DFT results

- NaCuHfSeS2 (space group Cmcm): DFT-r2SCAN field gradient Vzz (Se) -2.45 ×10²¹ V/m², field gradient's asymmetry (Se) 0.87, field gradient Vzz (S) 3.23 ×10²¹ V/m², field gradient's asymmetry (S) 0.57, quadrupole coupling size (S) 5.42 MHz, highest NQR line (S) 2.85 MHz
- Sc3Ru2Cu (space group P4/mmm): DFT-r2SCAN field gradient Vzz (Ru) 2.34 ×10²¹ V/m², field gradient's asymmetry (Ru) 0.00, quadrupole coupling size (Ru) 26.0 MHz, highest NQR line (Ru) 7.79 MHz, field gradient Vzz (Cu) -3.01 ×10²¹ V/m², field gradient's asymmetry (Cu) 0.00
- BaSr2CoO5 (space group I4/mcm): r2SCAN+U mean phonon frequency (Ba) 96 cm-1, mean phonon frequency (Sr) 139 cm-1, mean phonon frequency (Co) 307 cm-1, mean phonon frequency (O) 341 cm-1
- Mg2(SO3)(SO4) (space group P-1): DFT-r2SCAN vibrational free energy (50 K) 89 meV/atom, vibrational free energy (100 K) 88 meV/atom, vibrational free energy (200 K) 80 meV/atom, vibrational free energy (298 K) 65 meV/atom, vibrational free energy (600 K) -11 meV/atom, vibrational free energy (1000 K) -164 meV/atom
- KTl2ReF8 (space group P2/m): DFT-r2SCAN field gradient Vzz (K) -3.30 ×10²¹ V/m², field gradient's asymmetry (K) 0.49, quadrupole coupling size (K) 4.81 MHz, highest NQR line (K) 2.50 MHz, field gradient Vzz (Tl) 26.7 ×10²¹ V/m², field gradient's asymmetry (Tl) 0.88
- Y4As3(0001) surface (space group R-3m): RPBE adsorption energy of O by RPBE -3.584 eV
- BaSr2CuF8 (space group P-1), at 300 K: DFT-r2SCAN frequency below which heat is carried in 100 nm grains (50%) 50 cm-1, frequency below which heat is carried in 100 nm grains (90%) 196 cm-1
- ZrZnSb2 (space group P4/mmm): DFT-r2SCAN mean Bader basin volume (Zr) 16.0 Å³, mean Bader basin volume (Zn) 16.9 Å³, mean Bader basin volume (Sb) 27.3 Å³